Computed values

Calculations on TiMg4N4 in No. 2 with r2SCAN, harmonic yield a ratio of the lowest phonon gap's upper edge to its lower (1 if there is no gap) by r2SCAN of 1, a zero-point energy by r2SCAN of 74.7 meV per atom and a vibrational entropy at 298 K by r2SCAN of 134.1 J/(mol K).

Calculations on trifluorosulfonium tetrafluoroborate ((SF3)(BF4)) in No. 160 with r2SCAN+rVV10, harmonic yield a ratio of the lowest phonon gap's upper edge to its lower (1 if there is no gap) by r2SCAN of 1.19, a zero-point energy by r2SCAN of 79.2 meV per atom and a vibrational entropy at 298 K by r2SCAN of 213.3 J/(mol K).

With r2SCAN, harmonic, we obtain for B20 RuGe a ratio of the lowest phonon gap's upper edge to its lower (1 if there is no gap) by r2SCAN of 1, a zero-point energy by r2SCAN of 35.9 meV per atom and a vibrational entropy at 298 K by r2SCAN of 58.8 J/(mol K).

With r2SCAN, harmonic, we obtain for pyrite-type ZnSe2 in Pa-3 (element: Zn) a ratio of the lowest phonon gap's upper edge to its lower (1 if there is no gap) by r2SCAN of 1.48, a zero-point energy by r2SCAN of 24.9 meV per atom, a vibrational entropy at 298 K by r2SCAN of 117.0 J/(mol K), a mean frequency of Zn's vibrations by r2SCAN of 103 cm⁻¹, a mean force constant of Zn by r2SCAN of 47 N/m and a root-mean-square displacement of Zn along one axis at 0 K by r2SCAN of 0.0546 Å.

Calculations on C15 ZrZn2 in Fd-3m with r2SCAN, harmonic yield a ratio of the lowest phonon gap's upper edge to its lower (1 if there is no gap) by r2SCAN of 1, a zero-point energy by r2SCAN of 27.9 meV per atom and a vibrational entropy at 298 K by r2SCAN of 103.2 J/(mol K).

Calculations on NaLa2AuO6 in P21/c (element: Au) with r2SCAN, harmonic yield a ratio of the lowest phonon gap's upper edge to its lower (1 if there is no gap) by r2SCAN of 1.04, a zero-point energy by r2SCAN of 57.4 meV per atom, a vibrational entropy at 298 K by r2SCAN of 227 J/(mol K), a mean frequency of Au's vibrations by r2SCAN of 201 cm⁻¹, a mean force constant of Au by r2SCAN of 765 N/m and a root-mean-square displacement of Au along one axis at 0 K by r2SCAN of 0.0258 Å.

Calculations on germanium-I (Ge) with r2SCAN, harmonic yield a ratio of the lowest phonon gap's upper edge to its lower (1 if there is no gap) by r2SCAN of 1, a zero-point energy by r2SCAN of 35.5 meV per atom and a vibrational entropy at 298 K by r2SCAN of 31.2 J/(mol K). In the lab, Ge (Fd-3m) shows a standard entropy of 31.09 J/(mol K) (cubic, 298.15 K).

With r2SCAN, harmonic, we obtain for strontium aluminosilicate (SrAl2Si2O8) in No. 165 a ratio of the lowest phonon gap's upper edge to its lower (1 if there is no gap) by r2SCAN of 1.02, a zero-point energy by r2SCAN of 91.6 meV per atom and a vibrational entropy at 298 K by r2SCAN of 205 J/(mol K).